First-principles data

La2Ni3RhSn4 [P-4m2, no. 115] | r2SCAN | energy above hull: 19 meV/atom | cohesive energy: 4.66 eV/atom | states at Fermi level: 0.55 per eV per atom | unenhanced Sommerfeld coefficient: 13.0 mJ/(mol K²) | density: 8.28 g/cm³ | formation energy with spin-orbit coupling: -0.627 eV/atom
NiGa2Se4 [P-3m1, no. 164] | r2SCAN+rVV10 | vibrational entropy (50 K): 27.3 J/(mol K) | vibrational entropy (100 K): 84.0 J/(mol K) | vibrational entropy (200 K): 177.8 J/(mol K) | vibrational entropy (298 K): 241.5 J/(mol K) | vibrational entropy (600 K): 359.8 J/(mol K) | vibrational entropy (1000 K): 448.0 J/(mol K)